First-principles data

Task: estimate the r2SCAN meta-GGA result for La3Nb8O24 in C2/m, #12.
Answer: magnetic moment 0.00 μB/formula unit

Task: estimate the r2SCAN+rVV10 result for LiBi2VO6 in Cc, #9.
Answer: total magnetic moment 0.00 μB/formula unit

Q: What does r2SCAN+rVV10 give for Y2PbC in P63/mmc, #194?
A: The total magnetic moment is 0.00 μB per formula unit.

Q: What does r2SCAN meta-GGA give for CdAsP in I212121, #24?
A: The M_tot is 0.00 μB per formula unit.

Task: estimate the r2SCAN+rVV10 result for C18H32MnN2O8P2 in P-1, #2.
Answer: magnetic moment 5.00 μB/formula unit

Task: estimate the r2SCAN meta-GGA result for Mg4Te3Se in Pmn21.
Answer: total magnetic moment per formula unit 0.00 μB

Task: estimate the r2SCAN+U result for MgNi4O8 in R-3m.
Answer: magnetic moment per formula unit 0.00 μB

Q: What does r2SCAN meta-GGA give for AgNbMoO6 in Cm, #8?
A: The magnetic moment is 0.00 μB per formula unit.